Calculated properties

r2SCAN meta-GGA predicts that HfZr₂Ni₃PdAs₄ [#6] has a states at the Fermi level per eV per atom of its element (Hf 5d) of 0.20, a states at the Fermi level per eV per atom of its element (Zr 4d) of 0.27, a states at the Fermi level per eV per atom of its element (Ni 3d) of 0.17, a states at the Fermi level per eV per atom of its element (Pd 4d) of 0.088, a states at the Fermi level per eV per atom of its element (As 4s) of 0.006 and a states at the Fermi level per eV per atom of its element (As 4p) of 0.072. r2SCAN meta-GGA gives La5Pt3 [P63/mcm] a states at the Fermi level per eV per atom of its element (La 5d) of 0.95, a states at the Fermi level per eV per atom of its element (La 4f) of 0.12 and a states at the Fermi level per eV per atom of its element (Pt 5d) of 0.16. r2SCAN meta-GGA predicts that LaAg₂Sn₂ [#12] has a states at the Fermi level per eV per atom of its element (La 5d) of 0.46, a states at the Fermi level per eV per atom of its element (La 4f) of 0.089, a states at the Fermi level per eV per atom of its element (Ag 4d) of 0.045, a states at the Fermi level per eV per atom of its element (Sn 5s) of 0.030 and a states at the Fermi level per eV per atom of its element (Sn 5p) of 0.32. r2SCAN meta-GGA predicts that Hf₂NiPtCu₂Al₂ [#115] has a states at the Fermi level per eV per atom of its element (Hf 5d) of 0.62, a states at the Fermi level per eV per atom of its element (Ni 3d) of 0.36, a states at the Fermi level per eV per atom of its element (Pt 5d) of 0.22, a states at the Fermi level per eV per atom of its element (Cu 3d) of 0.14 and a states at the Fermi level per eV per atom of its element (Al 3p) of 0.25. r2SCAN meta-GGA gives CaMgPt₂Al₂ [#164] a states at the Fermi level per eV per atom of its element (Ca 3d) of 0.30, a states at the Fermi level per eV per atom of its element (Pt 5d) of 0.22 and a states at the Fermi level per eV per atom of its element (Al 3p) of 0.60. r2SCAN meta-GGA gives Ca₂Pd₃Bi [#166] a states at the Fermi level per eV per atom of its element (Ca 3d) of 0.29, a states at the Fermi level per eV per atom of its element (Pd 4d) of 0.18, a states at the Fermi level per eV per atom of its element (Bi 6s) of 0.10 and a states at the Fermi level per eV per atom of its element (Bi 6p) of 0.27. r2SCAN meta-GGA predicts that NaBa₃Si₂₃ [#223] has a states at the Fermi level per eV per atom of its element (Ba 5d) of 0.74 and a states at the Fermi level per eV per atom of its element (Si 3p) of 0.23. r2SCAN meta-GGA predicts that Y₃ScPd₄ [#47] has a states at the Fermi level per eV per atom of its element (Y 4d) of 0.67, a states at the Fermi level per eV per atom of its element (Sc 3d) of 0.77 and a states at the Fermi level per eV per atom of its element (Pd 4d) of 0.17. r2SCAN meta-GGA predicts that Sr₃AuIn₃Ge₂ [#189] has a states at the Fermi level per eV per atom of its element (Sr 4d) of 0.16, a states at the Fermi level per eV per atom of its element (Au 5d) of 0.063, a states at the Fermi level per eV per atom of its element (In 5s) of 0.076, a states at the Fermi level per eV per atom of its element (In 5p) of 0.18, a states at the Fermi level per eV per atom of its element (Ge 4s) of 0.032 and a states at the Fermi level per eV per atom of its element (Ge 4p) of 0.22. r2SCAN meta-GGA gives Y₈IrCu₂ [#12] a states at the Fermi level per eV per atom of its element (Y 4d) of 0.69, a states at the Fermi level per eV per atom of its element (Ir 5d) of 0.17 and a states at the Fermi level per eV per atom of its element (Cu 3d) of 0.065. r2SCAN meta-GGA gives TmFe₂Si₂ [#139] a states at the Fermi level per eV per atom of its element (Tm 5d) of 0.33, a states at the Fermi level per eV per atom of its element (Fe 3d) of 0.34 and a states at the Fermi level per eV per atom of its element (Si 3p) of 0.14. r2SCAN meta-GGA gives Ba₅Ga₂Al₃Ge [#187] a states at the Fermi level per eV per atom of its element (Ba 5d) of 0.19, a states at the Fermi level per eV per atom of its element (Ga 4s) of 0.018, a states at the Fermi level per eV per atom of its element (Ga 4p) of 0.28, a states at the Fermi level per eV per atom of its element (Al 3p) of 0.19, a states at the Fermi level per eV per atom of its element (Ge 4s) of 0.002 and a states at the Fermi level per eV per atom of its element (Ge 4p) of 0.38. r2SCAN meta-GGA predicts that YMgSn₂ [#121] has a states at the Fermi level per eV per atom of its element (Y 4d) of 0.23, a states at the Fermi level per eV per atom of its element (Sn 5s) of 0.023 and a states at the Fermi level per eV per atom of its element (Sn 5p) of 0.19. r2SCAN meta-GGA predicts that Mg₆Ga₁₂Sn [#148] has a states at the Fermi level per eV per atom of its element (Ga 4s) of 0.084, a states at the Fermi level per eV per atom of its element (Ga 4p) of 0.40, a states at the Fermi level per eV per atom of its element (Sn 5s) of 0.083 and a states at the Fermi level per eV per atom of its element (Sn 5p) of 0.34. r2SCAN meta-GGA predicts that Rh4In3Ga [P4/mmm] has a states at the Fermi level per eV per atom of its element (Rh 4d) of 0.37, a states at the Fermi level per eV per atom of its element (In 5s) of 0.018, a states at the Fermi level per eV per atom of its element (In 5p) of 0.15, a states at the Fermi level per eV per atom of its element (Ga 4s) of 0.020 and a states at the Fermi level per eV per atom of its element (Ga 4p) of 0.13. r2SCAN meta-GGA predicts that Ba2In5Sn3 [Ibam] has a states at the Fermi level per eV per atom of its element (Ba 5d) of 0.32, a states at the Fermi level per eV per atom of its element (In 5s) of 0.083, a states at the Fermi level per eV per atom of its element (In 5p) of 0.26, a states at the Fermi level per eV per atom of its element (Sn 5s) of 0.061 and a states at the Fermi level per eV per atom of its element (Sn 5p) of 0.26. r2SCAN meta-GGA gives V₄AuGaC₂ [#187] a states at the Fermi level per eV per atom of its element (V 3d) of 0.81, a states at the Fermi level per eV per atom of its element (Au 5d) of 0.13, a states at the Fermi level per eV per atom of its element (Ga 4s) of 0.004, a states at the Fermi level per eV per atom of its element (Ga 4p) of 0.081 and a states at the Fermi level per eV per atom of its element (C 2p) of 0.033. r2SCAN meta-GGA predicts that ScPdZn [#63] has a states at the Fermi level per eV per atom of its element (Sc 3d) of 0.87, a states at the Fermi level per eV per atom of its element (Pd 4d) of 0.11 and a states at the Fermi level per eV per atom of its element (Zn 3d) of 0.009. r2SCAN meta-GGA predicts that LaRhC₂ [#76] has a states at the Fermi level per eV per atom of its element (La 5d) of 0.079, a states at the Fermi level per eV per atom of its element (La 4f) of 0.013, a states at the Fermi level per eV per atom of its element (Rh 4d) of 0.082 and a states at the Fermi level per eV per atom of its element (C 2p) of 0.028. r2SCAN meta-GGA predicts that Cu₇Zn [#225] has a states at the Fermi level per eV per atom of its element (Cu 3d) of 0.10 and a states at the Fermi level per eV per atom of its element (Zn 3d) of 0.007. r2SCAN meta-GGA gives ScMnGe [Pnma] a states at the Fermi level per eV per atom of its element (Sc 3d) of 0.87, a states at the Fermi level per eV per atom of its element (Mn 3d) of 0.70, a states at the Fermi level per eV per atom of its element (Ge 4s) of 0.008 and a states at the Fermi level per eV per atom of its element (Ge 4p) of 0.14. r2SCAN meta-GGA predicts that Sr2PdAu4Sn3 [P-4m2] has a states at the Fermi level per eV per atom of its element (Sr 4d) of 0.37, a states at the Fermi level per eV per atom of its element (Pd 4d) of 0.33, a states at the Fermi level per eV per atom of its element (Au 5d) of 0.11, a states at the Fermi level per eV per atom of its element (Sn 5s) of 0.051 and a states at the Fermi level per eV per atom of its element (Sn 5p) of 0.63. r2SCAN meta-GGA predicts that Ba₂CaMg₂ [#11] has a states at the Fermi level per eV per atom of its element (Ba 5d) of 0.92 and a states at the Fermi level per eV per atom of its element (Ca 3d) of 0.50. r2SCAN meta-GGA gives Zr₃Pd₄Ge₂Si₂ [#71] a states at the Fermi level per eV per atom of its element (Zr 4d) of 0.24, a states at the Fermi level per eV per atom of its element (Pd 4d) of 0.11, a states at the Fermi level per eV per atom of its element (Ge 4s) of 0.003, a states at the Fermi level per eV per atom of its element (Ge 4p) of 0.042 and a states at the Fermi level per eV per atom of its element (Si 3p) of 0.16.